DFT results

Calculations on BrNaO3 (#198) with HSE06+D3 yield a unit cell volume of 289.6 Å³ and a number of formula units Z of 4.